{"formula": "Cu3Sc3SiSe8", "sg": "P-4", "case": "-3.6% biaxial strain parallel to (001)", "xc": "r²SCANh", "computed band gap [eV]": 2.06}
{"formula": "ZnCN2", "sg": "R-3m", "case": "temperature: 300", "xc": "DFT-r2SCAN", "lattice thermal conductivity along c at 300 K by the Boltzmann equation in r2SCAN [W/(m K)]": 7.45}
{"formula": "MgZn2WN4", "sg": "I-42m", "xc": "DFT-r2SCAN", "rms displacement along one axis at 0 K (Mg) [Å]": 0.051, "rms displacement along one axis at 0 K (Zn) [Å]": 0.042, "rms displacement along one axis at 0 K (W) [Å]": 0.026, "rms displacement along one axis at 0 K (N) [Å]": 0.052}
{"formula": "CeSe2Br2", "sg": "P-1", "xc": "r²SCAN + spin-orbit coupling", "r2SCAN gap with the coupling [eV]": 0.56}
{"formula": "Pb2Sn2HgTe5", "sg": "Cm", "xc": "BEEF-vdW", "electron effective mass [electron masses]": 0.11}
{"formula": "ordered Rb0.5K0.5LiTe", "sg": "P4mm", "xc": "r²SCAN+rVV10", "nearest neighbours (Li–Te) [Å]": 2.86, "nearest neighbours (K–Li) [Å]": 3.54, "nearest neighbours (Rb–Li) [Å]": 3.60}
{"formula": "Mg5Ni6Al", "sg": "Immm", "xc": "DFT-r2SCAN", "states at the Fermi level [per eV per atom]": 0.34}
{"formula": "K2AmF6", "sg": "Immm", "xc": "r²SCAN shifted to the HSE06 gap", "refractive index at 589 nm (along a)": 1.48, "refractive index at 589 nm (along b)": 1.52, "refractive index at 589 nm (along c)": 1.54}
{"formula": "CaFe2I8", "sg": "C2/m", "xc": "r²SCAN+U+rVV10", "electron density of states mass [m_e]": 8.3, "effective density of conduction states at 300 K [per cm³]": 6e+20, "distance to the next conduction band of its spin [eV]": 0.00, "hole mass [m_e]": 3.2, "hole density of states mass [m_e]": 4.6, "effective density of valence states at 300 K [per cm³]": 2.4e+20}
{"formula": "P4/nmm SnO(001) covered by Pa-3 SrN2O6(100)", "xc": "r²SCAN+rVV10", "work of separation [J/m²]": 0.17, "shortest distance across [Å]": 3.31, "interface dipole [eV]": 0.44}
{"formula": "K4BeAsP", "sg": "R3m", "xc": "DFT-HSE06", "formation energy [eV per atom]": -0.46}
{"formula": "TlNiTc2O8", "sg": "C2/m", "xc": "r²SCAN+U", "field gradient Vzz (Tc) [×10²¹ V/m²]": 7.74, "field gradient's asymmetry (Tc)": 0.57, "quadrupole coupling size (Tc) [MHz]": 24.1, "highest NQR line (Tc) [MHz]": 3.91}
{"formula": "ZnS0.125Se0.875/Ge on Ge(110)", "xc": "HSE06 + spin-orbit coupling", "remark": "this method failed a lab check: barrier for electrons", "electron barrier from the first layer into the second [eV]": -0.024}
{"formula": "Sr2Ag5Zn4", "sg": "Fmmm", "xc": "DFT-r2SCAN", "mean Bader charge (Sr) [e]": 1.40, "mean Bader charge (Ag) [e]": -0.51, "mean Bader charge (Zn) [e]": -0.06}
{"formula": "Cs2CaH4", "sg": "I4/mmm", "xc": "DD-r²SCANH", "computed smallest direct gap [eV]": 5.618}
{"formula": "Ag5AuF6", "sg": "C2/m", "case": "electrons as charge carriers", "xc": "HSE06 + spin-orbit coupling", "Seebeck coefficient at 900 K (doping 1e+18 per cm³) [μV/K]": -653, "Seebeck coefficient at 900 K (doping 1e+19 per cm³) [μV/K]": -455, "Seebeck coefficient at 900 K (doping 1e+20 per cm³) [μV/K]": -260, "Seebeck coefficient at 900 K (doping 1e+21 per cm³) [μV/K]": -90}
{"formula": "YPd2CuAl4", "sg": "R-3m", "xc": "DFT-r2SCAN", "mean Bader charge (Y) [e]": 1.59, "mean Bader charge (Pd) [e]": -2.61, "mean Bader charge (Cu) [e]": -1.20, "mean Bader charge (Al) [e]": 1.21}
{"formula": "Nb2IrPd", "sg": "P4/mmm", "xc": "DFT-PBEsol", "elastic constant C13 [GPa]": 166.6, "elastic constant C33 [GPa]": 399.4, "elastic constant C44 [GPa]": 132.2, "Drude plasma energy (mean over directions) [eV]": 6.554, "Drude plasma energy (in the basal plane) [eV]": 6.956, "Drude plasma energy (along c) [eV]": 5.663}
{"formula": "SrGe2F6", "sg": "C2/m", "xc": "r²SCAN+rVV10", "bulk modulus [GPa]": 37}
{"formula": "Gd2WO6", "sg": "C2/c", "xc": "DFT-r2SCAN", "shear modulus [GPa]": 54.4, "Young's modulus [GPa]": 143, "Poisson ratio": 0.31, "density [g/cm³]": 8.32, "hydrostatic bulk modulus [GPa]": 122, "universal anisotropy index": 0.72}
{"formula": "Ba2LaIn3", "sg": "Cmmm", "xc": "DFT-r2SCAN", "absorption of a small sphere in water (400 to 700 nm) [μm²/μm³]": 26, "absorption of a small sphere in water (700 to 1350 nm) [μm²/μm³]": 5.3}
{"formula": "L12 FePd3", "sg": "Pm-3m", "case": "Y substituting for Pd, 1 in 24", "xc": "DFT-r2SCAN", "remark": "doubtful", "net spin moment of the cell [μB]": 33.74}
{"formula": "Cs2NaLi2Br5", "sg": "P-1", "xc": "DFT-PBEsol", "density [g/cm³]": 3.533, "mean distance to the nearest neighbour [Å]": 2.773, "lattice constant a [Å]": 8.407, "lattice constant b [Å]": 9.623, "lattice constant c [Å]": 9.714}
{"formula": "MgTi2Si4O12", "sg": "P1", "xc": "r²SCAN+U", "largest spin moment within a sphere [μB]": 0.71}